Computed values

crystal; symmetry; method; result
Hg3ZnCdSeTe4; Cm; PBEsol; cell volume (20 atoms) 655.0 Å³
Mn6Ta5Ti; Cmmm, No. 65; r2SCAN; "cell volume (24 atoms) 334.3 Å³; volume per atom 13.93 Å³"
AgLuPbF6; P-6, No. 174; HSE06; cell volume (9 atoms) 124.5 Å³
AgGaBr4; Cmcm; LDA; "cell volume 737.7 Å³; number of formula units Z 4"
ScPb2TaO6; Pmm2; MACE-MPA-0 (machine-learned potential); "cell volume 142.4 Å³; number of formula units Z 1"
Ti6Cu6Sr7O17S6; Immm, No. 71; r2SCAN+U; cell volume (84 atoms) 1158 Å³
NiPtFe2; Pmm2, No. 25; LDA; "cell volume 47.23 Å³; number of formula units Z 1"
rutile GeO2; P4_2/mnm, No. 136; PET-OMAD-S+D3(BJ) (machine-learned potential); "cell volume 55.80 Å³; number of atoms in the cell 6"